First-principles data

| compound | space group | case | method | result |
|---|---|---|---|---|
| InGa7O12 | P-1 | - | r2SCAN meta-GGA | vib. entropy (50 K) 16 J/(mol K); vib. entropy (100 K) 76 J/(mol K); vib. entropy (200 K) 222 J/(mol K); vib. entropy (298 K) 354 J/(mol K); vib. entropy (600 K) 646 J/(mol K); vib. entropy (1000 K) 888 J/(mol K) |
| Zr4Ga3Al | Pmm2, no. 25 | - | r2SCAN meta-GGA | hull distance 13 meV per atom; cohesive energy 5.02 eV per atom; DOS(EF) 0.57 per eV per atom; Sommerfeld constant without mass enhancement 10.72 mJ/(mol K²); ρ_calc 6.42 g/cm3 |
| TiWNi6 | P-6m2, no. 187 | - | r2SCAN meta-GGA | hull distance 23 meV per atom; cohesive energy 5.32 eV per atom; DOS(EF) 0.40 per eV per atom; Sommerfeld constant without mass enhancement 7.52 mJ/(mol K²); ρ_calc 10.54 g/cm3; energy of formation including the spin-orbit interaction -0.242 eV per atom |
| VZn3Ga3 | R-3m, no. 166 | - | PBEsol+DMFT | electronic specific heat coefficient 4.949 mJ/(mol K²) |
| Ca4Au3Al | Pmm2, no. 25 | - | r2SCAN meta-GGA | hull distance 58 meV per atom; cohesive energy 3.46 eV per atom; DOS(EF) 0.64 per eV per atom; Sommerfeld constant without mass enhancement 12.00 mJ/(mol K²); ρ_calc 6.24 g/cm3; energy of formation including the spin-orbit interaction -0.703 eV per atom |
| Co4AgRu5 | P4/mmm, no. 123 | -1% uniaxial strain along [100] | PBEsol+DMFT | electronic specific heat coefficient 56.61 mJ/(mol K²) |
| Y6C2TeSe3 | C2/m | - | r2SCAN meta-GGA | hull distance 44 meV per atom; cohesive energy 5.66 eV per atom; DOS(EF) 0.36 per eV per atom; Sommerfeld constant without mass enhancement 10.2 mJ/(mol K²); ρ_calc 5.67 g/cm3; energy of formation including the spin-orbit interaction -1.508 eV per atom |
| La2Rh4SnP3 | P-4m2, no. 115 | - | r2SCAN meta-GGA | hull distance 113 meV per atom; cohesive energy 5.35 eV per atom; DOS(EF) 0.69 per eV per atom; Sommerfeld constant without mass enhancement 16.3 mJ/(mol K²); ρ_calc 8.31 g/cm3; energy of formation including the spin-orbit interaction -1.048 eV per atom |
| β-LuBO3 | - | - | PBEsol, quasi-harmonic to first order, at constant pressure, with the electrons' part, if any | isobaric heat capacity Cp at room temperature (PBEsol) 83.0 J/(mol K) |
| BaCu2Sb2 | I4/mmm, no. 139 | - | r2SCAN meta-GGA | hull distance 9 meV per atom; cohesive energy 3.52 eV per atom; DOS(EF) 0.23 per eV per atom; Sommerfeld constant without mass enhancement 2.75 mJ/(mol K²); ρ_calc 7.10 g/cm3; energy of formation including the spin-orbit interaction -0.540 eV per atom |
| Cs2CuPu3O12 | C2/m, no. 12 | - | r2SCAN meta-GGA | hull distance 54 meV per atom; cohesive energy 4.97 eV per atom; DOS(EF) 0.10 per eV per atom; Sommerfeld constant without mass enhancement 4.1 mJ/(mol K²); ρ_calc 6.76 g/cm3; energy of formation including the spin-orbit interaction -2.335 eV per atom |
| Ni3AuSn2 | P6/mmm, no. 191 | P6/mmm order with 67% unlike pairs | PBEsol+DMFT | electronic specific heat coefficient 10.956 mJ/(mol K²) |